At the r2SCAN+rVV10 level, C9H9BrN2O4 (P-1) shows a valence-band separation Ev1 − Ev2 of 0.03 eV.
According to hybrid DFT (HSE06), TlAlPAs (P-4m2) has a calculated energy gap of 0.87 eV.
At the DFT (r2SCAN) level, Hg4OF6 (P6_3mc) shows a conduction-band effective mass parallel to the ab plane of 0.22 m₀ and an effective electron mass in the c direction of 0.29 m₀.
According to DFT (r2SCAN), Zr4CuInN2 (P-6m2) has an EFG tensor eigenvalue Vzz for Cu of -7.18 ×10²¹ V/m², a (Vxx − Vyy)/Vzz at the Cu site of 0.00, an absolute value of eQV_zz/h at the copper nucleus of 38.2 MHz, a highest Cu NQR frequency of 19.1 MHz, an EFG tensor eigenvalue Vzz for In of -24.1 ×10²¹ V/m² and a (Vxx − Vyy)/Vzz at the In site of 0.00.
According to DFT (r2SCAN), Ca2FeRhSn4 (Amm2) has a shear modulus of 33.1 GPa, a Young's modulus of elasticity of 84.9 GPa, a transverse contraction ratio of 0.28, a calculated density of 6.59 g cm⁻³, a K of 63.1 GPa and an elastic anisotropy (universal index) of 0.88.
At the DFT (r2SCAN) level, ScIn2AlN4 (Amm2) (at 12 GPa) shows a unit-cell parameter a of 3.327 Å, a b lattice parameter of 6.774 Å, a c of 9.234 Å, a calculated density of 5.707 g cm⁻³, a mean nearest-neighbor separation of 1.965 Å and a min. Sc–1NN distance of 2.011 Å.
According to DFT (r2SCAN), Ge8SiC (Imm2) has a unit-cell parameter a of 3.839 Å, a b lattice parameter of 3.841 Å and a c of 27.29 Å.
According to DFT (PBEsol), Hf3Al (Pm-3n) has a ν_VRH of 0.277, a longitudinal sound velocity vl (polycrystalline) of 4.076 km/s, a transverse elastic wave velocity in the polycrystal of 2.263 km/s and a Debye temperature from elastic wave velocities of 276.8 K.
At the DFT (r2SCAN) level, Al(OH)3 (P2_12_12_1) shows an incompressibility of 100 GPa. In experiments on Al(OH)3 (phase not stated), the bulk modulus is 49 GPa.
At the r2SCAN+rVV10 level, amorphous Hf22Al18.8O33.2N26 (remark: a learned potential made the glass) shows an isochoric specific heat capacity from harmonic phonons at 100 K of 0.124 kJ/(kg K), an isochoric specific heat capacity from harmonic phonons at 150 K of 0.191 kJ/(kg K), an isochoric specific heat capacity from harmonic phonons at 200 K of 0.249 kJ/(kg K), an isochoric specific heat capacity from harmonic phonons at 250 K of 0.294 kJ/(kg K), an isochoric specific heat capacity from harmonic phonons at 300 K of 0.329 kJ/(kg K) and an isochoric specific heat capacity from harmonic phonons at 400 K of 0.376 kJ/(kg K).
At the DFT (r2SCAN) level, CuMgPt2O6 (Cmmm) shows a ratio of bulk to shear moduli (K/G) of 3.29, a longitudinal elastic wave velocity (vl) of 5.73 km/s, a speed of sound (transverse waves) of 2.66 km/s, a vm of 3.00 km/s, a TD of 404 K and a theoretical minimum κL of 1.3 W m-1 K-1.
At the PET-OMat-S (machine-learned potential) level, CaTlSn4 (Immm) (remark: doubtful: it relaxed to a cell whose proportions differ from the given one's by over 8%) shows an incompressibility of 38 GPa.